First-principles data

[r2SCAN meta-GGA] ScCo2B2C [I4/mmm]: largest spin moment within a sphere = 0.91 μB